First-principles data

## ZrTiGe2Si2 in C2
PET-OMAD-S (machine-learned potential) results
unit cell volume: 190.3 Å³
number of atoms in the cell: 12

## Cl1 K1 O4 in I4₁/a, #88
DFT (PBE) results
unit cell volume: 386.9 Å³
number of atoms in the cell: 24
volume per atom: 16.12 Å³

## Br4 Pb1 Rb2 in C2/m, #12
hybrid DFT (HSE06) results
remark: doubtful: it relaxed to a cell whose proportions differ from the given one's by over 8%
unit cell volume (14 atoms): 551.6 Å³

## As1 F5 K2 O1 in I4mm, #107
hybrid DFT (HSE06) results
unit cell volume (18 atoms): 289.6 Å³

## Sr2Zn3In in Cm
DFT (r2SCAN) results
unit cell volume: 303.1 Å³
number of formula units Z: 2
volume per atom: 25.26 Å³

## I2 Mo1 Se2 W1 in Imm2, #44
DFT (r2SCAN) results
unit cell volume: 595.9 Å³
number of atoms in the cell: 24

## CsSnAs in C2/m
r2SCAN+rVV10 results
unit cell volume (Z = 4): 428.6 Å³

## Hf2 O9 Sr3 Ta1 in P3̄m1, #164
DFT (PBEsol) results
unit cell volume (15 atoms): 202.3 Å³

## Hf2 S1 Se3 in P3m1, #156
PBE+D3(BJ) results
unit cell volume: 141.8 Å³
number of formula units Z: 1

## stannite Cu₂CdSnSe₄
PET-OMat-S (machine-learned potential) results
unit cell volume: 405.2 Å³
number of atoms in the cell: 16

## Bi4 Se5 in R3̄m, #166
r2SCAN+rVV10 results
unit cell volume (hexagonal axes, Z = 9): 2400 Å³

## Au2 K4 P1 Sb1 in Amm2, #38
r2SCAN+rVV10 results
unit cell volume (16 atoms): 484.6 Å³
volume per atom: 30.29 Å³